{"compound": "C24H28B2N16O2Sr", "space_group": "P-1", "method": "r2SCAN+rVV10", "formation enthalpy [eV per atom]": -0.23}
{"compound": "CaYRhGa", "space_group": "Amm2", "method": "r2SCAN", "formation enthalpy [eV per atom]": -0.65}
{"compound": "Sc(SH)S", "space_group": "Cmc2_1", "method": "r2SCAN+rVV10", "formation enthalpy [eV per atom]": -1.42}
{"compound": "LuScS2Br2", "space_group": "Pmm2", "method": "r2SCAN", "remark": "doubtful: it includes the strain energy of another functional's geometry", "formation enthalpy [eV per atom]": -2.24}
{"compound": "Ca2Ag3", "space_group": "P-3m1", "method": "HSE06", "formation enthalpy [eV per atom]": -0.12}
{"compound": "Mg2RhPt3Si4", "space_group": "P-4m2", "method": "r2SCAN", "formation enthalpy [eV per atom]": -0.71}
{"compound": "In2Ga2PSbAs2", "space_group": "Pm", "method": "PBEsol", "formation enthalpy [eV per atom]": -0.19}
{"compound": "Sr6Ni3O11", "space_group": "Immm", "method": "r2SCAN", "formation enthalpy [eV per atom]": -2.28}
{"compound": "Ag2PbNiCl8", "space_group": "P2/m", "method": "r2SCAN+U+rVV10", "formation enthalpy [eV per atom]": -0.78}
{"compound": "Cu2Ni2AsP", "space_group": "P4mm", "method": "PET-OMat-S (machine-learned potential)", "formation enthalpy [eV per atom]": -0.18}
{"compound": "Tl3AsSe3", "space_group": "R3m", "method": "LAK", "formation enthalpy [eV per atom]": -0.44}
{"compound": "La2GaTe", "space_group": "P4/mmm", "method": "r2SCAN", "formation enthalpy [eV per atom]": -1.18}